- LiTe (P-1): DFT (PBEsol) volume of the conventional unit cell (4 atoms) 106.9 Å³, volume per atom 26.73 Å³
- BaMg2F7 (Cmmm): DFT (r2SCAN) volume of the conventional unit cell (Z = 2) 259.8 Å³
- YbVO4 (I4_1/amd): DFT (r2SCAN) volume of the conventional unit cell 308.4 Å³, number of formula units Z 4, volume per atom 12.85 Å³
- Y2SiS (I41/amd): DFT (r2SCAN) volume of the conventional unit cell (16 atoms) 372.5 Å³
- phase III KNO3: MACE-MPA-0 (machine-learned potential) volume of the conventional unit cell (hexagonal axes, Z = 3) 250.2 Å³
- Tl3Cu5O4 (Cm): DFT (PBEsol) volume of the conventional unit cell (24 atoms) 403.0 Å³
- AgInS2 (Pmn2_1): DFT (PBE) (remark: doubtful: it relaxed to a cell whose proportions differ from the given one's by over 8%) volume of the conventional unit cell (8 atoms) 205.4 Å³
- honeycomb Na2IrO3: CHGNet 0.3.0 (machine-learned potential) volume of the conventional unit cell (24 atoms) 279.2 Å³
- TiV2 (P6/mmm): DFT (r2SCAN) volume of the conventional unit cell (Z = 1) 44.22 Å³
- Li2ReBr6 (C2/m): r2SCAN+rVV10 volume of the conventional unit cell 458.5 Å³, number of formula units Z 2
- Al8Te2Se3S3 (Cm): PET-OMAD-S+D3(BJ) (machine-learned potential) volume of the conventional unit cell (32 atoms) 755.7 Å³
- Sc3Sb2Te (C2/m): PET-MAD-S 1.6 (machine-learned potential) volume of the conventional unit cell 307.7 Å³, number of formula units Z 2